r2SCAN+DMFT at 600 K with no U on the anions gives Sc5Ti3N8 [R-3m, no. 166] a ∫σ_DMFT(ω)dω/∫σ_band(ω)dω for ħω below 0.5 eV of 99 %, a T_vis of a 10 nm film from DMFT of 75.2 %, a fraction of incident solar energy absorbed by the flat metal surface in DMFT of 50 %, a DMFT absorption coefficient at 633 nm of 13.9 per μm, a DMFT reflectance at 633 nm of 10 % and an Eg from paramagnetic DMFT optics of 0.0 eV.